Computed values

When Cu3AsS4 (Pmn21) is calculated with r²SCAN, the electron-phonon coupling λ with 0.1 holes per atom in r2SCAN is 0.22, the logarithmic mean energy of the phonons that couple with 0.1 holes per atom in r2SCAN is 17.3 meV, the superconducting temperature by anisotropic theory with 0.1 holes per atom in r2SCAN is 0.0 K and the superconducting temperature with 0.1 holes per atom in r2SCAN is 0.0 K.